DFT results

Lead at the tellurium position (site 1 of 5) in gallium telluride Ga7Te10 [R32] (1/20 substitution) was studied in GW (G0W0@PBE), where its calculated maximum gap around the Fermi energy equals 0.824 eV.